Calculated properties

| compound | space group | case | method | remark | result |
|---|---|---|---|---|---|
| BaSnO3/LaLuO3 on BaSnO3(001) | - | - | a dielectric-dependent hybrid + spin-orbit coupling | - | VBO (BaSnO3 relative to LaLuO3) -0.879 eV; computed band gap of BaSnO3 3.031 eV; computed band gap of LaLuO3 6.608 eV |
| Ca3PI3 | #214 | - | r2SCAN+rVV10 | - | Ca RMS displacement per axis at 298 K 0.114 Å; P RMS displacement per axis at 298 K 0.102 Å; I RMS displacement per axis at 298 K 0.123 Å |
| Cs2W3O9(TeO3) | #173 | - | revTPSS | - | formation energy per atom -1.98 eV per atom |
| Hf3Zr2As2 | #12 | - | DFT-r2SCAN | - | As 4p PDOS per atom integrated over occupied states 3.7; mean energy of the filled arsenic 4p states measured from the Fermi level -4.35 eV |
| FeInF6 | #148 | - | r2SCAN+U | - | average on-site harmonic force constant for iron 334 N/m; average on-site harmonic force constant for indium 335 N/m; average on-site harmonic force constant for fluorine 127 N/m |
| β-silicon nitride | #176 | hafnium-phosphorus pair (Hf_Si–P_Si) | DFT-HSE06 | some electrons of Hf_Si–P_Si(-5) may be the host's own; Hf_Si–P_Si(-5) may not be converged | metastable charge-state transition level (-4/-5) referenced to the VBM 5.22 eV; metastable charge-state transition level (-4/-5) under the CBM 0.56 eV |
| Cs6AuH2Br3 | #12 | - | DFT-HSE06 | - | computed minimum direct band gap 3.64 eV; computed Eg^SOC 3.52 eV; computed SOC-corrected minimum direct gap 3.56 eV |
| Rb3OBr | #62 | - | r2SCAN+rVV10 | - | formation energy relative to the convex hull 0.0 meV per atom; cohesion energy 2.85 eV per atom; ρ_calc 3.79 g cm⁻³ |
| K3H2F | #71 | at p = 4.5 GPa | r2SCAN+D3(BJ) | - | lowest optical phonon frequency at Γ (imaginary shown as negative) 112.4 cm-1; ε∞ (isotropic average) 2.458; zero-frequency electronic refractive index (directional average) 1.568 |
| Pmmn Ag3Sn(100) on Pbcm CaNb2O4(010) | - | - | r2SCAN+rVV10 | this method failed a lab check: work of separation | work per unit area to separate the interface into two free surfaces 1.05 J m⁻² |
| Mg2CuAuSb2 | #6 | - | DFT-r2SCAN | - | Sb 5p PDOS per atom integrated over occupied states 4.3; mean energy of the filled antimony 5p states measured from the Fermi level -3.81 eV |
| Y2MnMoO6 | #14 | start: HSE06 | G0W0 from HSE06 | - | G₀W₀(HSE06) fundamental gap 2.11 eV; minimum direct quasiparticle gap within a single spin channel (G_0W_0, HSE06 starting point) 2.15 eV; energy separation between spin-up and spin-down conduction band minima from one-shot GW on HSE06 0.58 eV; VBM spin splitting (G0W0, HSE06 starting point) 0.66 eV |